Rb2HfH6 (Ama2); r²SCAN; energy above hull 0.0 meV/atom; cohesive energy 2.81 eV/atom; density 4.61 g/cm³; formation energy with spin-orbit coupling -0.382 eV/atom
Rb3Po4O12 (Im-3m, No. 229); isotropic Eliashberg theory in PBEsol; superconducting temperature by isotropic Eliashberg theory 7.1 K